Computed values

r2SCAN+U run on La₃U₂O₁₀ (Cm), neutral O vacancy finished: ΔM_tot per vacancy = 2 Bohr magnetons
r2SCAN+rVV10 run on CaZnInBr₅ (C2/c) finished: formation energy per atom = -1.39 eV atom⁻¹